crystal & space group & system & method & remark & result \\
\hline
orthorhombic ordered Mg$_{0.5}$Cd$_{2.5}$As$_2$ & Pmmn & - & r2SCAN+rVV10 & - & theoretical band gap E$_g$ 0.00 eV \\
monoclinic Mg$_2$Ge$_3$O$_8$ & C2/m & - & r2SCAN with spin–orbit coupling & - & SOC-induced valence-band spin splitting 0.00 meV; valence-band spin-splitting strength α$_v$ 0.00 eV Å; spin splitting of the conduction band 0.00 meV; conduction band spin splitting parameter α$_c$ 0.00 eV Å \\
orthorhombic ZrLa$_2$O$_5$ & Pnma & temperature: 300, mass of: Zr, mass: 47.9 & Boltzmann equation in the hybrid HSE06, with Zr's mass set to 47.9 & - & ⟨κ$_l$⟩ (300 K, BTE, HSE06, one element assigned a different mass) 4.53 W/m-K; phonon thermal conductivity κ$_{ph}$ in the best heat-conducting direction at 300 K from HSE06 Boltzmann transport, with the mass of one atomic species altered 6.69 W/m-K; phonon thermal conductivity κ$_{ph}$ in the lowest-κ direction at 300 K, from the Boltzmann equation with the HSE06 hybrid functional and a modified mass for one element 3.39 W/m-K; lattice thermal conductivity anisotropy ratio κ$_{max}$/κ$_{min}$ at 300 K (BTE, HSE06, one element's mass changed) 1.97; average κ$_L$ without isotope scattering at 300 K (HSE06 BTE, one element's mass modified) 4.54 W/m-K; mean relative phonon linewidth at 300 K (BTE, HSE06, one element's mass changed) 2.59 % \\
NiAs-type scandium monotelluride & - & - & the RPA on formation and cohesion (on r2SCAN's orbitals) & - & cohesive energy in the random-phase approximation 4.36 eV per atom; formation energy in the random phase approximation -1.29 eV per atom \\
Mg4ZrPt15 & P4/mmm & - & r2SCAN meta-GGA & - & λ at the reflectance dip 670 nm; reflectivity at the dip wavelength 56 % \\
orthorhombic CuSbSe & Pnma & - & r2SCAN meta-GGA & - & V$_{zz}$ at the Cu nucleus 4.69 ×10²¹ V/m²; EFG asymmetry (Cu) 0.47; size of the Cu NMR quadrupolar coupling C$_Q$ 24.9 MHz; highest Cu NQR frequency 12.9 MHz; V$_{zz}$ at the Sb nucleus 21.4 ×10²¹ V/m²; EFG asymmetry (Sb) 1 \\
Sc6CSb2 & Fm-3m & - & r2SCAN meta-GGA & - & magnitude of m$_s$(Sc) with SOC 0.30 μB; total m$_s$ (with SOC) 4.12 μB per formula unit \\
monoclinic Sr$_2$MgB$_2$O$_6$ & C2/m & conduction-band electrons & HSE06 with spin–orbit coupling & - & maximum power factor per unit relaxation time (PF/τ) at 300 K 3.2 ×10¹⁰ W/(m K² s); maximum power factor per unit relaxation time (PF/τ) at 600 K 11 ×10¹⁰ W/(m K² s); maximum power factor per unit relaxation time (PF/τ) at 900 K 24 ×10¹⁰ W/(m K² s) \\
rhombohedral ordered Hg$_{0.4}$Zn$_{0.6}$S$_{0.2}$Te$_{0.8}$ & R3m & - & DFT-LDA & - & ΔH$_f$ -0.19 eV per atom \\
monoclinic OsRb$_2$Cs$_3$O$_6$ & C2/m & - & r2SCAN shifted to the HSE06 gap & - & theoretical absorption threshold measured from the band-gap energy 0.08 eV; absorption threshold for vertical transitions at α = 10 μm⁻¹ 1.44 eV; direct optical absorption coefficient α at λ = 589 nm 0.00 per μm; η$_{max}$ of an ideal 0.5 μm thick solar cell (direct transitions only) 14.3 % \\
orthorhombic Ga$_2$BN$_3$(100) surface & Imm2 & film thickness 5.9 Å & HSE12s & - & theoretical direct band gap 3.582 eV \\
monoclinic NpTl$_2$Te$_3$ & C2/m & - & r2SCAN+rVV10 & - & minimum Np–Te interatomic distance 3.04 Å; minimum Tl–Te interatomic distance 3.31 Å \\
tetragonal Ni$_2$ReTi$_3$ & P4/mmm & +1.5% axial strain in the [100] direction & GGA-PBEsol & - & lowest Γ-point phonon frequency excluding acoustic modes (imaginary reported as negative) 98.79 cm⁻¹ \\
orthorhombic Ga$_6$Ba$_5$O$_{14}$ & Cmc2$_1$ & - & r2SCAN meta-GGA & signs depend on the cell's orientation & electro-optic coefficient r$_{42}$ 0.48 pm/V; electro-optic coefficient r$_{33}$ -0.41 pm/V; electro-optic coefficient r$_{13}$ -0.36 pm/V; electro-optic coefficient r$_{51}$ -0.36 pm/V; electro-optic coefficient r$_{23}$ -0.05 pm/V \\
ScCo4Ga3 & P4/mmm & - & r2SCAN meta-GGA & - & volume scaling exponent of the magnetic moment 3.04; B 149 GPa \\
CaZn2 & Imma & - & DFT-LDA & - & shear modulus (isotropic average) 28.1 GPa; orientation-averaged Young's modulus 72.7 GPa; orientation-averaged Poisson's ratio 0.293; stiffness matrix element C11 130 GPa; stiffness matrix element C12 19.1 GPa; stiffness matrix element C13 42.3 GPa \\
rhombohedral Rh$_3$Ca$_2$Si & R-3m & - & r2SCAN, for the best-conducting or the mean polarisation & above a zero of ε1 at 1.51 eV that is too damped to count & E$_{pl}$ of the lowest plasmon mode (best-conducting or average polarization) 11.58 eV \\
monoclinic CuBaBS$_3$ & C2/m & - & r2SCAN shifted to the HSE06 gap & - & long-wavelength index of refraction 2.32; optical dielectric constant 5.38; optical constant n at 589 nm 2.71; static electronic birefringence 0.302; Δn at 589 nm 1.032; absorption threshold for vertical transitions at α = 1 μm⁻¹ 2.12 eV \\
K2NiBr5 & P4/mmm & - & r2SCAN+U+rVV10 & - & maximum spin moment within an atomic sphere 1.40 μB \\
C24H34N2O12 & P-1 & - & r2SCAN+rVV10 & - & energy above hull (E$_{hull}$) 143 meV per atom; E$_{coh}$ 4.73 eV per atom; density 1.41 g/cm3 \\
cubic ordered Ta$_{0.5}$Nb$_{0.5}$W$_{0.5}$Mo$_{0.5}$ & F-43m & - & r2SCAN meta-GGA & - & DOS near E$_F$ (about ±0.4 eV) 0.716 states/eV per atom \\
orthorhombic GaCaSr & Pnma & - & r2SCAN meta-GGA & - & per-atom electron population of the occupied Ga(4s) states 1.7; centre of gravity of the occupied Ga 4s states with respect to the Fermi energy -5.76 eV; per-atom electron population of the occupied Ga(4p) states 3.0; centre of gravity of the occupied Ga 4p states with respect to the Fermi energy -1.25 eV \\
Fe5InAl4 & P4/mmm & - & DFT-LDA & doubtful: it includes the strain energy of another functional's geometry & ΔH$_f$ -0.24 eV per atom \\
rhombohedral MnCaNa$_2$Br$_6$ & R3 & - & r2SCAN+U+rVV10 shifted to the HSE06 gap & - & long-wavelength index of refraction 1.79; optical dielectric constant 3.19; optical constant n at 589 nm 1.82; static electronic birefringence 0.001; Δn at 589 nm 0.000; ν$_d$ 32 \\